Simulation summary

r²SCAN gives orthorhombic Mn₅B₆ [No. 65] a r2SCAN-calculated adhesion work W_adh at the interface with MgO(001) of 1.33 J m-2 and a Wad/W_coh on MgO(001) (r2SCAN) of 0.29.